Computed values

| compound | symmetry | case | functional | remark | E_f [eV] |
|---|---|---|---|---|---|
| TaNb3P4 | P1 | neutral Nb vacancy (site 3 of 4), 32-atom cell, from the pure elements | r2SCAN+SOC | doubtful: it includes the strain energy of another functional's geometry | 4.8 |
| Ge₃Si₄Sn₅ | P3m1 | neutral germanium on the silicon site (site 1 of 4), vs. pure elements, 36 atoms/cell | vdW-DF2 | doubtful: it includes the strain energy of another functional's geometry | 0.0 |